Computed values

Rb₂GeS₃ [C2/m, monoclinic] by r2SCAN -> volume of the conventional unit cell 745.2 Å³, number of formula units Z 4
Bi2OSe2 [P4/nmm] by PBE+D3(BJ) -> cell volume V 238.3 Å³, number of formula units Z 2
K₃Nb₂Se₁₁ [P2₁/c, monoclinic] by r2SCAN+rVV10 -> unit cell volume (64 atoms) 1803 Å³
FeNiB₂ [Pmc2₁, orthorhombic] by r2SCAN -> volume of the conventional unit cell 64.08 Å³, number of formula units Z 2, volume per atom 8.010 Å³